Crystal  Symmetry  Method  Remark  Result
SrBiCuOSe2  P21/m, #11  r²SCAN+SOC  The undoped crystal's own electrons and holes change the coefficient by 10 μV/K or more up to 10¹⁸ per cm³ at 600 K and up to 10¹⁹ at 900 K, and the second set's often at heavier doping and lower temperature too. Those values, of which some even have their sign reversed, hang on the gap, and on giving electrons and holes the same relaxation time. r2SCAN usually makes a gap too narrow. HSE06 gives these bands a gap of 1.40 eV  undoped Seebeck coefficient with scattering by density of states (600 K) -686 μV/K; undoped Seebeck coefficient with scattering by density of states (900 K) -470 μV/K
trizinc dinitride  Ia-3, #206  r²SCAN+SOC  The undoped crystal's own electrons and holes change the coefficient by 10 μV/K or more up to 10¹⁹ per cm³ at 300 K, up to 10²⁰ at 600 K and up to 10²⁰ at 900 K, and the second set's often at heavier doping and lower temperature too. Those values, of which some even have their sign reversed, hang on the gap, and on giving electrons and holes the same relaxation time. r2SCAN usually makes a gap too narrow. HSE06 gives these bands a gap of 0.93 eV  undoped Seebeck coefficient with scattering by density of states (300 K) -84 μV/K; undoped Seebeck coefficient with scattering by density of states (600 K) -39 μV/K; undoped Seebeck coefficient with scattering by density of states (900 K) -31 μV/K
Ag2CdGeTeSe3  Cm, #8  r²SCAN+SOC  The undoped crystal's own electrons and holes change the coefficient by 10 μV/K or more up to 10¹⁸ per cm³ at 300 K, up to 10¹⁹ at 600 K and up to 10²⁰ at 900 K, and the second set's often at heavier doping and lower temperature too. Those values, of which some even have their sign reversed, hang on the gap, and on giving electrons and holes the same relaxation time. r2SCAN usually makes a gap too narrow. HSE06 gives these bands a gap of 0.65 eV  undoped Seebeck coefficient with scattering by density of states (300 K) -280 μV/K; undoped Seebeck coefficient with scattering by density of states (600 K) -133 μV/K; undoped Seebeck coefficient with scattering by density of states (900 K) -89 μV/K
Ca3Al2Si2  Immm, #71  HSE06+SOC  -  undoped Seebeck coefficient with scattering by density of states (300 K) -8 μV/K; undoped Seebeck coefficient with scattering by density of states (600 K) -9 μV/K
1T-zirconium disulphide  -  HSE06+SOC  -  undoped Seebeck coefficient with scattering by density of states (900 K) 317 μV/K
CuGa3P2Se2  P-4m2, #115  HSE06+SOC  -  undoped Seebeck coefficient with scattering by density of states (900 K) -830 μV/K
HgCd2S3  Cmc21  HSE06+SOC  -  undoped Seebeck coefficient with scattering by density of states (900 K) -880 μV/K
CuCd2GaSe4  I-42m  r²SCAN+SOC  The undoped crystal's own electrons and holes change the coefficient by 10 μV/K or more up to 10¹⁸ per cm³ at 600 K and up to 10¹⁹ at 900 K, and the second set's often at heavier doping and lower temperature too. Those values, of which some even have their sign reversed, hang on the gap, and on giving electrons and holes the same relaxation time. r2SCAN usually makes a gap too narrow. HSE06 gives these bands a gap of 1.29 eV  undoped Seebeck coefficient with scattering by density of states (300 K) -901 μV/K; undoped Seebeck coefficient with scattering by density of states (600 K) -421 μV/K; undoped Seebeck coefficient with scattering by density of states (900 K) -258 μV/K